First-principles data

| Crystal | Space group | Functional | Result |
|---|---|---|---|
| SrAuSn₂ | #63 | DFT-r2SCAN | bare intraband plasma frequency ħω_p 4.49 eV; minimum Drude plasma frequency over polarization directions 2.29 eV; lowest-energy plasmon 11.84 eV; opaque-surface solar absorptance α_sol 44 %; light transmittance τ_v of a 10 nm layer 30 %; hyperbolic window width 0.00 eV |
| ordered Mg₀.₅Zn₀.₅ZrRh₂ | #166 | DFT-r2SCAN | bare intraband plasma frequency ħω_p 3.21 eV; lowest-energy plasmon 13.74 eV; plasmonic FOM (−Re ε/Im ε) at 633 nm 0.18; opaque-surface solar absorptance α_sol 43 %; light transmittance τ_v of a 10 nm layer 34 %; hyperbolic window width 0.00 eV |
| Sr₂PdAuSb₂ | #187 | r²SCAN+rVV10 | bare intraband plasma frequency ħω_p 3.58 eV; minimum Drude plasma frequency over polarization directions 0.32 eV; lowest-energy plasmon 12.14 eV; interband absorption onset energy 0.47 eV; opaque-surface solar absorptance α_sol 56 %; light transmittance τ_v of a 10 nm layer 34 % |
| Nb2AuSn | I4/mmm | DFT-r2SCAN | bare intraband plasma frequency ħω_p 4.61 eV; minimum Drude plasma frequency over polarization directions 3.35 eV; lowest-energy plasmon 16.12 eV; opaque-surface solar absorptance α_sol 43 %; light transmittance τ_v of a 10 nm layer 22 %; hyperbolic window width 0.00 eV |
| Ir2PtZn8 | Cmmm | DFT-r2SCAN | bare intraband plasma frequency ħω_p 4.75 eV; minimum Drude plasma frequency over polarization directions 3.87 eV; lowest-energy plasmon 15.38 eV; plasmonic FOM (−Re ε/Im ε) at 633 nm 0.48; opaque-surface solar absorptance α_sol 36 %; light transmittance τ_v of a 10 nm layer 27 % |
| ZrOsGe | P-62m | DFT-r2SCAN | bare intraband plasma frequency ħω_p 4.04 eV; minimum Drude plasma frequency over polarization directions 2.33 eV; lowest-energy plasmon 20.94 eV; opaque-surface solar absorptance α_sol 47 %; light transmittance τ_v of a 10 nm layer 21 %; hyperbolic window width 0.17 eV |
| La₈RhCu₂ | #12 | DFT-r2SCAN | bare intraband plasma frequency ħω_p 2.55 eV; minimum Drude plasma frequency over polarization directions 2.27 eV; lowest-energy plasmon 10.73 eV; plasmonic FOM (−Re ε/Im ε) at 633 nm 0.43; opaque-surface solar absorptance α_sol 35 %; light transmittance τ_v of a 10 nm layer 22 % |
| FrZn2F6 | P-31m | DFT-r2SCAN | bare intraband plasma frequency ħω_p 0.34 eV; minimum Drude plasma frequency over polarization directions 0.18 eV; lowest-energy plasmon 0.75 eV; transparency window width above the plasmon energy 0.22 eV; opaque-surface solar absorptance α_sol 85 %; light transmittance τ_v of a 10 nm layer 84 % |